Computed values

AuKS5 in Ibam, #72 by r2SCAN+rVV10 -> volume of the unit cell (56 atoms) 1360 Å³
Li4MnO16P4V3 in Pm, #6 by r2SCAN+U -> unit cell volume 294.6 Å³, number of atoms in the cell 28